DFT results

1. Sn₂ZnPd₄Ca (space group R3̄m): r²SCAN nearest neighbours (Pd–Zn) 2.49 Å, nearest neighbours (Pd–Sn) 2.67 Å, nearest neighbours (Ca–Pd) 3.08 Å
2. VNb₃O₈ (space group Cm): r²SCAN nearest neighbours (Nb–O) 1.79 Å, nearest neighbours (V–O) 1.94 Å
3. CaEu(OH)2I2 (space group Cm): r²SCAN nearest neighbours (O–H) 0.97 Å, nearest neighbours (Ca–O) 2.30 Å, nearest neighbours (Eu–O) 2.44 Å, nearest neighbours (H–I) 2.97 Å
4. Sn₂IrCa (space group Cmcm): r²SCAN nearest neighbours (Ir–Sn) 2.73 Å, nearest neighbours (Ca–Ir) 3.03 Å